According to PBE+U, KVW₂O₉ (space group Cmmm, no. 65) has a unit cell volume (Z = 2) of 363.5 Å³.
According to r2SCAN+rVV10, HfWMo₂Te₈ (space group C2, no. 5) has a cell volume of 642.0 Å³, a number of atoms in the cell of 24 and a volume per atom of 26.75 Å³.
At the r²SCAN level, SrCuB₃As (space group I4/mmm, no. 139) shows a volume of the unit cell of 327.6 Å³ and a number of atoms in the cell of 24.
According to r²SCAN, ZnGa₂S₂TeSe (space group P1, no. 1) has a volume of the unit cell of 169.3 Å³ and a number of atoms in the cell of 7.